DFT results

NaInAsH (space group P63mc)
functional: GGA-PBEsol
unit cell volume: 166.3 Å³
number of formula units Z: 2

Hg5S4Te (space group I-4)
functional: GGA-PBEsol
unit cell volume: 539.1 Å³
number of atoms in the cell: 20

Fe2O2F (space group C2/c)
functional: r2SCAN+rVV10
unit-cell volume (Z = 4): 210.6 Å³

Ti3Ni3PdAs4 (space group Pm)
functional: r²SCAN
unit-cell volume (11 atoms): 165.1 Å³

B6N5P (space group Pmm2)
functional: r²SCAN
unit-cell volume (Z = 1): 81.36 Å³
volume per atom: 6.780 Å³

LaCuRuGe2 (space group F222)
functional: GGA-PBEsol
unit-cell volume (20 atoms): 360.4 Å³

InMnF4 (space group P-43m)
functional: GGA-PBEsol
remark: not the ground state
unit cell volume: 107.2 Å³
number of formula units Z: 1
volume per atom: 17.86 Å³

Zr2AgAl2 (space group P4/mbm)
functional: r²SCAN
cell volume V (10 atoms): 190.9 Å³

Nb2W3 (space group I4/mmm)
functional: r²SCAN
volume of the unit cell (10 atoms): 166.6 Å³

SrCaCd2O4 (space group P4/mmm)
functional: SevenNet-0 (machine-learned potential)
volume of the conventional unit cell: 123.9 Å³
number of formula units Z: 1

Pd6In (space group R-3)
functional: HSE06
unit cell volume (hexagonal axes): 330.7 Å³
number of formula units Z: 3
volume per atom: 15.75 Å³

Sr2PdZn3 (space group Pmm2)
functional: r²SCAN
unit cell volume (6 atoms): 147.8 Å³
volume per atom: 24.63 Å³

CuInSSe (space group R3m)
functional: PET-MAD-S 1.6 (machine-learned potential)
unit cell volume (hexagonal axes): 272.0 Å³
number of formula units Z: 3

orthorhombic tantalum nickel selenide
functional: r2SCAN+rVV10
unit cell volume: 708.2 Å³
number of formula units Z: 4

Ni3Cu7 (space group C2/m)
functional: PET-OMat-S (machine-learned potential)
unit-cell volume (20 atoms): 228.4 Å³

MgB2C2 (space group Pnnm)
functional: SOGGA
cell volume: 90.95 Å³
number of atoms in the cell: 10

Cd3InAlO6 (space group R3m)
functional: GGA-PBEsol
cell volume (hexagonal axes, Z = 3): 465.1 Å³
volume per atom: 14.09 Å³

Cs2TlCl6 (space group Fm-3m)
functional: r2SCAN+rVV10
cell volume: 1079 Å³
number of formula units Z: 4
volume per atom: 29.97 Å³

ZrIrGe (space group Pnma)
functional: r²SCAN
unit-cell volume (Z = 4): 201.4 Å³

LaCo2Al3 (space group Cmcm)
functional: r²SCAN
unit-cell volume: 407.8 Å³
number of atoms in the cell: 24

InGaBi2 (space group P3m1)
functional: HSE06
cell volume (4 atoms): 140.9 Å³
volume per atom: 35.22 Å³

LiBaTlSb2 (space group I-4m2)
functional: r²SCAN
unit cell volume (10 atoms): 311.3 Å³

Ti5V2 (space group I4/mmm)
functional: PET-OMat-S (machine-learned potential)
conventional cell volume: 227.7 Å³
number of formula units Z: 2

gold (Au)
functional: PBE+D4
unit cell volume: 69.18 Å³
number of atoms in the cell: 4